DFT results

PBEsol run on trigonal C3 Nb1 Si2 (No. 156) finished: conventional cell volume = 138.7 Å³, number of formula units Z = 2
PET-MAD-S 1.6 (machine-learned potential) run on trigonal Cu1 S2 Zn1 (No. 156) finished: unit-cell volume (Z = 2) = 147.5 Å³, volume per atom = 18.43 Å³
vdW-DF2 run on trigonal Ge1 S4 Se2 V2 (No. 164) finished: unit cell volume (9 atoms) = 196.4 Å³
LDA run on tetragonal Al1 Bi2 Cl2 Pd3 (No. 119) finished: unit cell volume (Z = 2) = 334.3 Å³, volume per atom = 20.89 Å³
vdW-DF3-opt2 run on orthorhombic F2 Ga1 H2 N1 (No. 62) finished: volume of the conventional unit cell (24 atoms) = 238.1 Å³
SevenNet-l3i5 (machine-learned potential) run on Ni3Cu (I4/mmm) finished: conventional cell volume (8 atoms) = 87.99 Å³, volume per atom = 11.00 Å³
r²SCAN run on orthorhombic In1 Sr1 (No. 43) finished: cell volume V = 2204 Å³, number of formula units Z = 32, volume per atom = 34.43 Å³
PBE run on orthorhombic Fe7 P4 Sc2 (No. 31) finished: unit-cell volume (Z = 2) = 325.3 Å³
r²SCANh run on trigonal Ga1 N5 Na1 Sc1 Zr2 (No. 156) finished: unit cell volume = 123.0 Å³, number of atoms in the cell = 10
PBE+D3 run on tetragonal Al1 Ga1 P2 (No. 115) finished: conventional cell volume = 82.38 Å³, number of formula units Z = 1
TM run on hexagonal Ba1 Se1 (No. 194) finished: unit cell volume = 141.9 Å³, number of atoms in the cell = 4
EAM (force field) run on trigonal Co1 Ni2 Pd1 (No. 156) finished: volume of the conventional unit cell (Z = 1) = 48.67 Å³
rev-vdW-DF2 run on monoclinic O3 Pb1 Te1 (No. 11) finished: volume of the unit cell (Z = 2) = 172.3 Å³, volume per atom = 17.23 Å³
r²SCAN run on orthorhombic Cu2 S1 Te1 (No. 36) finished: unit cell volume = 331.3 Å³, number of formula units Z = 4
PBEsol run on rhombohedral As7 Ga4 Sb3 (No. 146) finished: unit cell volume (hexagonal axes) = 1075 Å³, number of formula units Z = 3
PET-OMAD-S (machine-learned potential) run on orthorhombic Al1 In1 N2 (No. 31) finished: unit cell volume = 102.0 Å³, number of atoms in the cell = 8
r²SCAN+rVV10 run on monoclinic As2 In1 Mg1 Rb1 (No. 12) finished: cell volume V = 609.0 Å³, number of formula units Z = 4
r²SCAN run on tetragonal C1 Cu1 La2 Ru1 (No. 123) finished: unit-cell volume = 108.7 Å³, number of atoms in the cell = 5
r²SCAN run on tetragonal Bi2 Ge1 Se2 Te2 (No. 119) finished: cell volume V (Z = 2) = 436.5 Å³, volume per atom = 31.18 Å³
r²SCAN+rVV10 run on tetragonal Ag2 Cd1 Ge1 Se4 (No. 82) finished: unit cell volume = 416.3 Å³, number of formula units Z = 2
r²SCAN+rVV10 run on tetragonal As4 Mg1 Si2 Zn1 (No. 82) finished: conventional cell volume = 355.8 Å³, number of formula units Z = 2
mBEEF run on tetragonal Ag1 Eu1 F1 Te1 (No. 129) finished: volume of the conventional unit cell (Z = 2) = 180.1 Å³, volume per atom = 22.51 Å³
PET-OMat-S (machine-learned potential) run on tetragonal Al1 Pt2 Ti3 (No. 123) finished: unit cell volume (6 atoms) = 94.57 Å³, volume per atom = 15.76 Å³
MACE-MPA-0+D3(BJ) (machine-learned potential) run on tetragonal Al2 La1 O6 Y1 (No. 123) finished: volume of the conventional unit cell = 104.7 Å³, number of formula units Z = 1
r²SCAN run on monoclinic Be2 Cu1 Pt1 (No. 4) finished: volume of the unit cell = 87.20 Å³, number of atoms in the cell = 8, volume per atom = 10.90 Å³
SevenNet-0 (machine-learned potential) run on orthorhombic Al3 Ge2 Mn3 Si1 (No. 42) finished: unit cell volume = 470.1 Å³, number of atoms in the cell = 36, volume per atom = 13.06 Å³
r²SCAN run on L12 PdCu3 finished: volume of the unit cell = 49.55 Å³, number of atoms in the cell = 4
PBE run on cubic Ag1 Cd1 Zn2 (No. 225) finished: volume of the conventional unit cell = 265.6 Å³, number of atoms in the cell = 16
SevenNet-0+D3(BJ) (machine-learned potential) run on triclinic S2 Se4 Sn3 (No. 2) finished: volume of the unit cell (Z = 1) = 217.2 Å³, volume per atom = 24.13 Å³
PBEsol run on monoclinic Na1 Se1 (No. 12) finished: unit-cell volume = 193.5 Å³, number of atoms in the cell = 8
MACE-MPA-0 (machine-learned potential) run on orthorhombic Ag1 Ni2 Pd1 Sn2 (No. 65) finished: cell volume (12 atoms) = 220.5 Å³, volume per atom = 18.37 Å³
r²SCAN+rVV10 run on tetragonal Ag1 Br1 O1 Pb1 (No. 129) finished: cell volume V = 211.4 Å³, number of atoms in the cell = 8